First-principles data

Compound  Space group  Case  Theory  Surface formation energy [J/m2]
Bi2CdSe4  Fd-3m, #227  (1 1 1) slab  r2SCAN  0.31